Calculated properties

crystal & symmetry & functional & remark & net spin moment [μB/atom] \\
\hline
Y5Ag2Sb2 (yttrium silver antimonide) & Cmce & r2SCAN+rVV10 & the magnetic order is undecided & 0.24 \\